Cs2MgH4 (I4/mmm) was studied in r2SCAN, where its hydrostatic pressure coefficient of the energy gap equals 115 meV/GPa, its calculated change in band gap per unit volumetric strain equals -1.93 eV, its calculated direct band gap deformation potential ∂E_g,dir/∂ln V equals -0.26 eV and its B equals 16.8 GPa.

Within r2SCAN, Tl2UO6 (P321) is found to have an atomic volume of 14.6 A^3/atom.

The (100) surface of A15 Nb3Sn (Nb-terminated, with Nb2Sn beneath) was studied in r2SCAN, where its work function φ equals 3.63 eV.

Within r2SCAN, a neutral iron vacancy in LaFe2AsN (Cmcm) (Fe-rich growth conditions) is found to have an energy of formation of 0.20 eV.

Within PBEsol, Mg3Zn4Te7 (R3m) is found to have an elastic stiffness coefficient c13 of 27.32 GPa, an elastic stiffness coefficient c33 of 78.87 GPa, an elastic stiffness coefficient c44 of 12.82 GPa, an isotropic Poisson ratio (VRH) of 0.329, a polycrystalline longitudinal sound velocity of 3.674 km/s and a v_t (polycrystal) of 1.854 km/s.

Within HSE06, Mg2CrO2(BO3) (Pbam) is found to have a largest sphere-integrated Cr moment magnitude of 2.44 μB.

Mg2Ni3In2 (R-3m) was studied in r2SCAN, where its product of resistivity and electron mean free path along the least favourable axis equals 17.2 ×10⁻¹⁶ Ω m².

Within r2SCAN, the (131) surface of Ca3Ir2C (C2/c) (Ca3IrC-terminated, with Ir beneath) is found to have a work function φ of 3.05 eV.

KCdBr2Cl (P21/m) was studied in HSE06, where its calculated direct gap E_g^dir equals 4.37 eV and its calculated E_g^SOC equals 4.23 eV.

SmFeSi (P4/nmm) was studied in r2SCAN, where its total magnetic moment μ_tot excluding 4f electrons equals 0.00 μB per formula unit.

Within r2SCAN, RbAlF4 (P4/mbm) is found to have a mean Bader effective charge Q_B of Rb of 0.92 e, a mean Bader effective charge Q_B of Al of 2.65 e and a mean Bader effective charge Q_B of F of -0.89 e.

P-type transport in Ba2AuInO4 (P4/mmm) was studied in HSE06+SOC, where its Seebeck coefficient S at T = 900 K and doping concentration 1e+18 cm⁻³ equals 677 μV/K, its Seebeck coefficient S at T = 900 K and doping concentration 1e+19 cm⁻³ equals 480 μV/K, its Seebeck coefficient S at T = 900 K and doping concentration 1e+20 cm⁻³ equals 290 μV/K and its Seebeck coefficient S at T = 900 K and doping concentration 1e+21 cm⁻³ equals 155 μV/K.

SrAlF5 (P21/c) was studied in r2SCAN shifted to the HSE06 gap, where its absorption threshold for vertical transitions at α = 1 μm⁻¹ equals 10.11 eV, its calculated absorption threshold measured from the band-gap energy equals 0.29 eV, its absorption threshold for vertical transitions at α = 10 μm⁻¹ equals 10.74 eV, its direct absorption coefficient at 589 nm equals 0.00 per μm and its ideal solar cell efficiency η (thickness L = 0.5 μm, direct absorption) equals 0.0 %.

Within HSE06, CaNiAuSi2 (I-4m2) is found to have a ΔE_f of -0.48 eV atom⁻¹.

SrRh2GaSi (P4/nmm) was studied in r2SCAN, where its n(Rh 4d) per atom summed over filled states equals 8.5, its Rh 4d-band center vs. E_F (occupied states) equals -2.87 eV, its n(Ga 4s) per atom summed over filled states equals 1.2, its Ga 4s-band center vs. E_F (occupied states) equals -6.71 eV, its n(Ga 4p) per atom summed over filled states equals 2.1 and its Ga 4p-band center vs. E_F (occupied states) equals -3.27 eV.

Sc6Ni2Ag (Immm) was studied in r2SCAN, where its abs. cross section per particle volume (small sphere in water, 400–700 nm) equals 19 μm²/μm³ and its abs. cross section per particle volume (small sphere in water, 700–1350 nm) equals 5.2 μm²/μm³.